LiSr3NbO6 in R-3c, no. 167 by r2SCAN meta-GGA -> vib. entropy (50 K) 21 J/(mol K), vib. entropy (100 K) 78 J/(mol K), vib. entropy (200 K) 187 J/(mol K), vib. entropy (298 K) 272 J/(mol K), vib. entropy (600 K) 444 J/(mol K), vib. entropy (1000 K) 580 J/(mol K)